r2SCAN+rVV10 with HSE06 band edges predicts that a cubic GaSb(110)/cubic CdSe(110) heterostructure (remark: this method missed its lab check) has a CBM of the film relative to the substrate of 0.65 eV.